DFT results

formula	space group	theory	volume of the unit cell (hexagonal axes) [Å³]	number of atoms in the cell
Zr6CSb	R-3	HSE06	500.5	24